DFT (r2SCAN) run on monoclinic CoZr2Ge (space group P2_1/m) finished: normalized volume derivative of the magnetic moment, (V/M)(dM/dV) = 4.02, inverse volume compressibility = 130 GPa
DFT (r2SCAN) run on tetragonal MnNiN2 (space group I-42d) finished: normalized volume derivative of the magnetic moment, (V/M)(dM/dV) = 1.86, inverse volume compressibility = 179 GPa
DFT (r2SCAN) run on monoclinic Pd2Ni (space group C2/m) finished: normalized volume derivative of the magnetic moment, (V/M)(dM/dV) = 0.50, inverse volume compressibility = 173 GPa
DFT (r2SCAN) run on cubic Co21B6Sb2 (space group Fm-3m) finished: normalized volume derivative of the magnetic moment, (V/M)(dM/dV) = 2.25, inverse volume compressibility = 209 GPa